DFT results

Q: What does r²SCAN give for Os-189 Moessbauer spectrometry of LiOsO2F2 [P2_1/c, #14]?
A: The isomer shift against a source of ¹⁸⁹Ir (Os) is 0.10 mm/s.

Task: estimate the r²SCAN+rVV10 result for the 189Os Mössbauer spectrum of OsC3O3I2 [C2/m].
Answer: isomer shift against a source of ¹⁸⁹Ir (Os) 0.04 mm/s

Task: estimate the r²SCAN result for the 189Os Mössbauer spectrum of ScFeOs [Imma].
Answer: isomer shift against a source of ¹⁸⁹Ir (Os) -1.70 mm/s